| Formula | Theory | Result |
|---|---|---|
| half-Heusler TaPtGa | HSE06 + spin-orbit coupling | intrinsic electrical conductivity divided by the relaxation time at 900 K 0.0016 ×10¹⁸ per Ω m s |
| Fm-3m CeO2(111) on P-3m1 CaMg2As2(0001) | r²SCAN+rVV10 with HSE06 band edges | valence-band edge of the film above that of the substrate -2.86 eV; conduction-band edge of the film above that of the substrate -1.22 eV |